Simulation summary

formula & symmetry & functional & largest principal refractive index at 1310 nm \\
\hline
GaAl6Sb7 & P6_3 & r2SCAN with the gap of HSE06, with independent particles & 3.32 \\